compound; space group; case; functional; remark; result
monoclinic YAg(CO3)2; No. 15; -; r2SCAN; -; "Ag-projected mean phonon frequency 82 cm-1; Y-projected mean phonon frequency 184 cm-1; C-projected mean phonon frequency 1006 cm-1; O-projected mean phonon frequency 501 cm-1"
rhombohedral rhodium(III) fluoride; No. 167; Rh self-interstitial (Rh_i); HSE06; -; "trap level Et − Ev (2+/+) 1.06 eV; trap depth Ec − Et (2+/+) 2.09 eV; trap level Et − Ev (+/0) 1.77 eV; trap depth Ec − Et (+/0) 1.37 eV"
tetragonal ordered BeSn0.5Ge0.5As2; No. 82; -; r2SCAN; without LO-TO splitting; ω_max(Γ) 540 cm-1
rhombohedral Sr7Hf(BO3)6; No. 148; -; r2SCAN; -; "hole effective mass mh* in the (001) plane 11 m_0; effective mass of holes in the c direction 5.5 m_0"
hexagonal Tc3Pt; No. 194; -; r2SCAN; -; "real dielectric function ε1(633 nm) 16; optical dielectric constant (imaginary part, 633 nm) 45"
tetragonal ordered Hg0.5Zn0.5Se0.75Te0.25; No. 115; neutral H at an interstitial site (H_i), 32-atom supercell, elemental reference states; HSE06; doubtful: it includes the strain energy of another functional's geometry; formation enthalpy 1.79 eV
triclinic C12H10BiCl3N2; No. 2; -; r2SCAN+rVV10; -; "electron effective mass at 4° from the a axis 1.9 m_0; effective electron mass at 7° to the [1−1−1] direction 5.3 m_0; effective electron mass at 11° to the [01−1] direction 7.7 m_0"
hexagonal YAuZn4; No. 187; -; r2SCAN; -; "ε2 at 0.5 eV excluding the intraband (Drude) term 98; ε2 at 0.75 eV excluding the intraband (Drude) term 57; ε2 at 1 eV excluding the intraband (Drude) term 23; ε2 at 1.25 eV excluding the intraband (Drude) term 20; ε2 at 1.5 eV excluding the intraband (Drude) term 15; ε2 at 2 eV excluding the intraband (Drude) term 16"
hexagonal URuSn; No. 189; -; r2SCAN; -; ρλ along the worst axis 94.6 ×10⁻¹⁶ Ω m²
orthorhombic YZn10Ga2; No. 69; -; r2SCAN; -; "unscreened plasma frequency 5.47 eV; Fermi-surface rms average of vF 8.34 ×10⁵ m/s; ρλ 14.9 ×10⁻¹⁶ Ω m²; ħω_p,min 4.88 eV; ħω_p (max) 6.44 eV; product of bulk resistivity and mean free path (ρ0λ) along the optimal axis 11.7 ×10⁻¹⁶ Ω m²"
Ba2Ge2Se5; Pnma; -; r2SCAN+rVV10; -; "average Bader volume of Ba 27.5 Å^3; average Bader volume of Ge 18.1 Å^3; average Bader volume of Se 34.7 Å^3"
orthorhombic BaSr2ZrO5; No. 71; holes; HSE06+SOC; -; "largest ratio of power factor to scattering time at 300 K 27 ×10¹⁰ W/(m K² s); largest ratio of power factor to scattering time at 600 K 47 ×10¹⁰ W/(m K² s); largest ratio of power factor to scattering time at 900 K 56 ×10¹⁰ W/(m K² s)"